Calculated properties

delta-yttrium(II) hydride was studied in vdW-DF3-opt2, where its cell parameter a equals 5.180 angstrom. Experimentally, it has a = 5.199 Å (fluorite type).

praseodymium aluminium borate in C2/c was studied in r2SCAN, where its stiffness coefficient c11 equals 264 GPa, its stiffness coefficient c12 equals 179 GPa, its stiffness coefficient c13 equals 142 GPa, its stiffness coefficient c22 equals 401 GPa, its stiffness coefficient c23 equals 131 GPa and its stiffness coefficient c33 equals 289 GPa.